DFT results

monoclinic PdAuSb<sub>4</sub> (No. 14) by r²SCAN -> ω<sub>p</sub> 4.07 eV, v<sub>F</sub>,rms 5.82 ×10⁵ m/s, resistivity–mean free path product (ρλ) 18.6 ×10⁻¹⁶ Ω m², plasma frequency along the direction where it is lowest 3.92 eV, maximum plasma energy ħω_p 4.18 eV, ρλ product along the best axis 17.3 ×10⁻¹⁶ Ω m²
Ta5Nb3N12 (Pm) by GAM (remark: doubtful: the cells may differ in a second way, such as a distortion that only some of them made, so their differences needn't come from the stated change) -> near-Fermi-level density of states (DOS, window half-width ≈ 0.4 eV) 0.255 states/eV per atom
PdPt2Ga6 (P-3m1) by r²SCAN -> electric field gradient (EFG) V<sub>zz</sub> at palladium nuclei 0.67 ×10²¹ V/m², EFG asymmetry (Pd) 0.00, Pd quadrupolar coupling constant C<sub>Q</sub> (absolute value) 10.8 MHz, max. NQR freq. (Pd) 3.23 MHz
monoclinic SrAl<sub>2</sub>GeO<sub>6</sub> (No. 15), V<sub>Sr</sub> defect by r²SCAN with HSE06 band edges (remark: further charges may be stable) -> PL FWHM (300 K, electron capture, initial charge -1) 0.76 eV
LaPS (Pnma), electrons by r²SCAN+SOC (remark: The undoped crystal's own electrons and holes change the coefficient by 10 μV/K or more up to 10¹⁸ per cm³ at 600 K and up to 10¹⁹ at 900 K, and the second set's often at heavier doping and lower temperature too. Those values hang on the gap, and on giving electrons and holes the same relaxation time. r2SCAN usually makes a gap too narrow. HSE06 gives these bands a gap of 0.73 eV) -> (S²σ/τ)_max at T = 300 K 5.1 ×10¹⁰ W/(m K² s), (S²σ/τ)_max at T = 600 K 15 ×10¹⁰ W/(m K² s), (S²σ/τ)_max at T = 900 K 27 ×10¹⁰ W/(m K² s)
orthorhombic Ag<sub>2</sub>HgGeSe<sub>2</sub>S<sub>2</sub> (No. 42) by r²SCAN+rVV10 (remark: has imaginary modes; may be too low, without LO-TO splitting) -> maximum phonon frequency 366 cm⁻¹
monoclinic Ag<sub>3</sub>Zn<sub>7</sub> (No. 12) by r²SCAN -> unscreened Drude plasma energy 8.82 eV, lowest unscreened intraband plasma energy over electric-field directions 8.47 eV, lowest volume plasmon energy E<sub>p</sub> 10.79 eV, −ε<sub>1</sub>/ε<sub>2</sub> at 633 nm 1.1, solar absorptance of an opaque sample 19 %, T<sub>lum</sub> (film thickness 10 nm) 19 %
YZn2MoO6 (P-1) by r²SCAN -> volume per atom 12 Å3/atom